{"compound": "fcc copper", "method": "PBE0", "unit cell volume (4 atoms) [Å³]": 47.84}
{"compound": "AgSe (silver selenide)", "space_group": "F-43m", "method": "PBE+D3(BJ)", "unit-cell volume (Z = 4) [Å³]": 205.1}
{"compound": "NaGaSb4 (sodium gallium antimonide)", "space_group": "F222", "method": "r²SCAN+rVV10", "unit cell volume (Z = 4) [Å³]": 763.2}
{"compound": "In4NSbPAs", "space_group": "Cm", "method": "r2SCAN", "unit cell volume (16 atoms) [Å³]": 405.5, "volume per atom [Å³]": 25.34}
{"compound": "RaP2O6", "space_group": "P-31m", "method": "MS-PBEl", "unit-cell volume [Å³]": 111.6, "number of formula units Z": 1}
{"compound": "NiAuZn", "space_group": "P4/nmm", "method": "r²SCAN+rVV10", "unit cell volume [Å³]": 81.00, "number of formula units Z": 2}
{"compound": "Ti2In2N (titanium indium nitride)", "space_group": "R-3m", "method": "SevenNet-0 (machine-learned potential)", "volume of the conventional unit cell (hexagonal axes, 15 atoms) [Å³]": 252.7}
{"compound": "tungsten disilicide (WSi2)", "space_group": "P6/mmm", "method": "PBEsol", "volume of the unit cell (3 atoms) [Å³]": 41.17}
{"compound": "lithium azide (LiN3)", "space_group": "R-3m", "method": "r2SCAN", "volume of the unit cell (hexagonal axes, Z = 3) [Å³]": 129.5}
{"compound": "BaCaO2 (barium calcium oxide)", "space_group": "P4/mmm", "method": "r2SCAN", "unit cell volume [Å³]": 72.27, "number of formula units Z": 1, "volume per atom [Å³]": 18.07}
{"compound": "1:2 ordered perovskite barium cobalt tantalate", "method": "r2SCAN", "unit cell volume (15 atoms) [Å³]": 204.6}
{"compound": "Sr2Sc2O5 (strontium scandium oxide)", "space_group": "C2/m", "method": "r2SCAN", "unit cell volume [Å³]": 265.3, "number of atoms in the cell": 18}
{"compound": "YRhBC", "space_group": "P4/nmm", "method": "HSE06", "cell volume [Å³]": 105.0, "number of formula units Z": 2}
{"compound": "ZrTa5Ru8Ga2", "space_group": "P2/m", "method": "PET-MAD-S 1.6 (machine-learned potential)", "unit-cell volume (Z = 1) [Å³]": 248.9}
{"compound": "PtRuNiSi3", "space_group": "Pm", "method": "SevenNet-0 (machine-learned potential)", "remark": "doubtful: it relaxed to a cell whose proportions differ from the given one's by over 8%", "unit cell volume (Z = 2) [Å³]": 160.0}
{"compound": "SnSi2GeO8", "space_group": "C2", "method": "r2SCAN", "conventional cell volume (24 atoms) [Å³]": 362.2}
{"compound": "ordered Hf0.75Ti0.25O2", "space_group": "P-4m2", "method": "PET-OMAD-S (machine-learned potential)", "volume of the conventional unit cell (12 atoms) [Å³]": 126.9}
{"compound": "W2Ru2Cu3Ni intermetallic", "space_group": "Fmmm", "method": "r²SCAN+rVV10", "cell volume (32 atoms) [Å³]": 412.2, "volume per atom [Å³]": 12.88}
{"compound": "Ru5Rh intermetallic", "space_group": "P-6m2", "method": "PBEsol", "volume of the conventional unit cell [Å³]": 80.21, "number of atoms in the cell": 6, "volume per atom [Å³]": 13.37}
{"compound": "CsCaTiBr6", "space_group": "C2", "method": "r²SCAN+U+rVV10", "unit-cell volume (Z = 2) [Å³]": 693.7}
{"compound": "GdRh2Al3", "space_group": "P6/mmm", "method": "r2SCAN", "volume of the unit cell (Z = 1) [Å³]": 103.0}
{"compound": "Hf6C (hafnium carbide)", "space_group": "P-31m", "method": "r2SCAN", "unit cell volume (7 atoms) [Å³]": 141.1}
{"compound": "Ba3Ni2Sb4", "space_group": "C2/m", "method": "r²SCAN+rVV10", "unit cell volume [Å³]": 569.3, "number of atoms in the cell": 18}
{"compound": "lithium tantalate (LiTaO3)", "space_group": "P4/mbm", "method": "AM05", "volume of the conventional unit cell [Å³]": 113.3, "number of atoms in the cell": 10, "volume per atom [Å³]": 11.33}
{"compound": "YAgGe", "space_group": "P63mc", "method": "HSE06", "volume of the unit cell [Å³]": 126.7, "number of formula units Z": 2}
{"compound": "Cd6S2Te3Se", "space_group": "P1", "method": "r2SCAN", "unit cell volume (Z = 1) [Å³]": 366.8}
{"compound": "PtPdNi2Si4 (platinum palladium nickel silicide)", "space_group": "Pm", "method": "PET-OMat-S (machine-learned potential)", "cell volume (Z = 1) [Å³]": 109.1, "volume per atom [Å³]": 13.64}
{"compound": "zinc-blende beryllium sulfide", "space_group": "F-43m", "method": "B3LYP", "unit cell volume [Å³]": 117.5, "number of atoms in the cell": 8}
{"compound": "Tl2LaBr5 (thallium lanthanum bromide)", "space_group": "Pnma", "method": "r2SCAN", "volume of the conventional unit cell [Å³]": 1070, "number of formula units Z": 4}
{"compound": "manganese carbonate (MnCO3)", "space_group": "P2/c", "method": "r²SCAN+U", "unit-cell volume (10 atoms) [Å³]": 107.2}
{"compound": "InGaAl2Sb4 (indium gallium aluminum antimonide)", "space_group": "Cm", "method": "PBEsol", "volume of the unit cell [Å³]": 484.5, "number of formula units Z": 2}
{"compound": "Cd3ZnSe4", "space_group": "P21", "method": "Stillinger-Weber (force field)", "unit cell volume [Å³]": 422.1, "number of formula units Z": 2}